{"compound": "Sc3Pd7Si4", "space_group": "No. 12", "method": "r2SCAN", "elastic modulus c46 [GPa]": 5.2}
{"compound": "LaInTeO6", "space_group": "P-31c", "method": "r2SCAN", "elastic modulus c11 [GPa]": 241, "elastic modulus c12 [GPa]": 126, "elastic modulus c13 [GPa]": 92.1, "elastic modulus c33 [GPa]": 149, "elastic modulus c44 [GPa]": 60.0, "elastic modulus c15 [GPa]": 20.0}
{"compound": "BaWO4 (barium tungsten oxide)", "space_group": "No. 11", "method": "r2SCAN", "elastic modulus c11 [GPa]": 71.1, "elastic modulus c12 [GPa]": 87.5, "elastic modulus c13 [GPa]": 17.9, "elastic modulus c22 [GPa]": 198, "elastic modulus c23 [GPa]": 34.8, "elastic modulus c33 [GPa]": 93.9}
{"compound": "Sc4Pt2CuZn", "space_group": "No. 166", "method": "r2SCAN", "elastic modulus c11 [GPa]": 188, "elastic modulus c12 [GPa]": 90.3, "elastic modulus c13 [GPa]": 81.8, "elastic modulus c33 [GPa]": 197, "elastic modulus c44 [GPa]": 41.3, "elastic modulus c14 [GPa]": -10.4}